Simulation summary

With vdW-DF-cx, we obtain for demicheleite-(Cl) (BiSCl) in Pnma a cell volume V (12 atoms) of 302.6 Å³ and a volume per atom of 25.22 Å³.
With r2SCAN+D3(BJ), we obtain for SiBiTe3 in R-3 a cell volume V (hexagonal axes, Z = 6) of 1007 Å³.
With PET-MAD-S 1.6+D3(BJ) (machine-learned potential), we obtain for the gold bismuth telluride AuBiTe in C2/c (remark: doubtful: it relaxed to a cell whose proportions differ from the given one's by over 8%) a cell volume V of 656.4 Å³ and a number of formula units Z of 8.
With r2SCANh, we obtain for Sr6YAl(BO3)6 in R-3 a cell volume V (hexagonal axes, 96 atoms) of 1158 Å³.
Calculations on the indium gallium selenide InGaSe2 in P21/m with r2SCAN+SOC yield a cell volume V of 249.9 Å³, a number of atoms in the cell of 8 and a volume per atom of 31.24 Å³.
With r²SCAN, we obtain for the hafnium zirconium molybdenum silicide HfZr3Mo2Si4 in Immm a cell volume V of 679.3 Å³ and a number of atoms in the cell of 40.
Calculations on zinc-blende InSb in F-43m with LAK yield a cell volume V of 301.0 Å³ and a number of formula units Z of 4.
Calculations on Mg2Mn3AlS8 in R-3m with SevenNet-0 (machine-learned potential) yield a cell volume V (hexagonal axes, Z = 3) of 818.1 Å³ and a volume per atom of 19.48 Å³.